Computed values

crystal  space group  theory  remark  result
Y2ScPd5Al2  P4/mbm  r2SCAN  -  cell volume V (20 atoms) 364.8 Å³
Pt2Ni2Cu3Ru  Fmmm  PBEsol  -  conventional cell volume 395.9 Å³; number of atoms in the cell 32; volume per atom 12.37 Å³
C18H4Cl4As4S4  P-1  rVV10  -  unit cell volume 539.4 Å³; number of atoms in the cell 34; volume per atom 15.87 Å³
Sr2CrSbO6  C2/m  r²SCAN+rVV10  -  unit cell volume (Z = 2) 242.4 Å³
TaNbO4  C2/m  HSE06  -  volume of the conventional unit cell 323.3 Å³; number of formula units Z 4
G-phase MnAl12  -  SevenNet-l3i5 (machine-learned potential)  -  unit cell volume (Z = 2) 418.5 Å³
AsCl5  Pmmn  r2SCAN  -  unit-cell volume 359.5 Å³; number of atoms in the cell 12; volume per atom 29.96 Å³
orthorhombic GeS  -  rev-vdW-DF2  -  cell volume 166.6 Å³; number of atoms in the cell 8
cubic perovskite KYbF3  Pm-3m  r²SCAN+rVV10  -  volume of the conventional unit cell 79.84 Å³; number of formula units Z 1
Ca2NiIn  P4/mmm  PET-OMat-S (machine-learned potential)  -  unit cell volume (Z = 1) 97.56 Å³
Al3GaO4  C2  PET-OMat-S (machine-learned potential)  -  unit cell volume 211.8 Å³; number of formula units Z 2
YMoO3  Pnma  r2SCAN  not the ground state  volume of the unit cell (Z = 4) 245.8 Å³
LaHfFe2  P3m1  r2SCAN  -  unit cell volume (16 atoms) 339.5 Å³
Sc3BN4  R-3m  PBE  -  unit cell volume (hexagonal axes) 239.3 Å³; number of formula units Z 3; volume per atom 9.972 Å³
Ca2Zn2SeS3  C2  BEEF-vdW  -  cell volume 390.8 Å³; number of atoms in the cell 16; volume per atom 24.43 Å³
MgCu2In2S5  Cm  HSE03  -  unit cell volume (20 atoms) 436.9 Å³